Calculated properties

Q: What does r²SCAN+rVV10 give for CrGa2O4 (P-3m1) (remark: another spin order may be lower)?
A: The magnetic moment per formula unit is 3.52 μB.

Q: What does r²SCAN+U give for FeF3 (Fd-3m)?
A: The total magnetic moment per formula unit is 0.00 μB.

Q: What does LAK give for barium nickel trioxide (No. 221) (remark: doubtful; other calculations of this phase find no net moment)?
A: The total magnetic moment per formula unit is 1.36 μB.

Q: What does DFT (r2SCAN) give for Ce3PbSn6 (No. 65)?
A: The total magnetic moment per formula unit is 0.00 μB.

Q: What does DFT (r2SCAN) give for LiYb2Fe2N3 (C2/c)?
A: The magnetic moment is 0.00 μB/formula unit.

Q: What does DFT (r2SCAN) give for Li3BP2O8 (No. 2)?
A: The net moment is 0.00 μB/formula unit.

Task: estimate the r²SCAN+U result for Na2FeO3 (No. 2).
Answer: magnetic moment per formula unit 0.00 μB

Task: estimate the hybrid DFT (HSE06) result for Fe8Sn (No. 139).
Answer: net magnetic moment 22.07 μB per formula unit

Task: estimate the DFT (r2SCAN) result for Sc4Co3NiIn2 (No. 38) (remark: the magnetic order is undecided).
Answer: net moment 0.00 μB/formula unit

Q: What does r²SCAN+U give for Sc2V4O9 (No. 15)?
A: The net magnetic moment is 0.00 μB/formula unit.

Task: estimate the DFT (r2SCAN) result for WMn3Al4Si4 (No. 5).
Answer: magnetic moment per formula unit 1.00 μB

Q: What does revTPSS give for XA-type Fe2CoSi?
A: The magnetic moment is 4.98 μB/formula unit.

Task: estimate the PBE+U result for Li3Mn5Tl4O12 (No. 12) (remark: another spin order may be lower).
Answer: magnetic moment per formula unit 4.94 μB

Q: What does DFT-LDA give for K2AgFeF6 (No. 225) (remark: other calculations of this phase find no net moment)?
A: The net moment per formula unit is 4.93 μB.

Task: estimate the DFT (r2SCAN) result for Tl4RhRu3O14 (No. 166) (remark: the magnetic order is undecided).
Answer: total spin moment 2.27 μB/formula unit

Q: What does DFT (PBE) give for HfV2O6 (No. 5) (remark: another spin order may be lower)?
A: The net moment per formula unit is 2.00 μB.

Q: What does DFT (r2SCAN) give for Hg4SeF6 (Fd-3m)?
A: The total magnetic moment is 0.00 μB per formula unit.

Task: estimate the DFT (PBEsol) result for Zr26FeP27 (No. 225).
Answer: magnetic moment 3.36 μB per formula unit

Q: What does DFT (r2SCAN) give for YTiNbO6 (P212121)?
A: The net magnetic moment is 0.00 μB per formula unit.

Q: What does DFT (r2SCAN) give for ScNb2Co9 (R-3m)?
A: The magnetic moment per formula unit is 14.24 μB.

Q: What does hybrid DFT (HSE06) give for TlMnBr3 (No. 221)?
A: The magnetic moment is 0.00 μB per formula unit.

Task: estimate the DFT (r2SCAN) result for MnCoPdNi (No. 47) (remark: another spin order may be lower).
Answer: magnetic moment per formula unit 6.74 μB

Task: estimate the DFT (PBEsol) result for La2Ni4ZnGe3 (P4mm).
Answer: net moment per formula unit 0.00 μB

Task: estimate the hybrid DFT (HSE06) result for Al3O3N (No. 166).
Answer: net magnetic moment 0.00 μB per formula unit